DFT results

Q: What does r²SCAN give for SrNiPuS3 (space group Cmcm)?
A: The magnetic moment at the Ni site is -0.69 μ_B and the magnetic moment at the Pu site is 4.46 μ_B.

Task: estimate the r²SCAN+rVV10 shifted to the HSE06 gap result for C12H14N4O4 (space group P-1).
Answer: refractive index at 589 nm for light polarized at 37° to b 1.55, index of refraction at 51° to the a-axis for a wavelength of 589 nm 2.14 and refractive index at 589 nm at 31° to the c axis 2.64

Q: What does PBEsol+DMFT give for intermetallic MoMnOsZn (space group F-43m, cubic)?
A: The largest long-lived d-shell local moment in the paramagnetic state is 1.609 μ_B, the largest equal-time local magnetic moment of any d shell is 2.524 μ_B and the quasiparticle mass renormalization is 2.457.

Task: estimate the HSE06 result for lithium strontium phosphide (LiSrP) (space group P-6m2, hexagonal) ((11-20) in-plane biaxial strain of -2.4%).
Answer: softest optical mode frequency at q = 0 (negative if unstable) 149.8 1/cm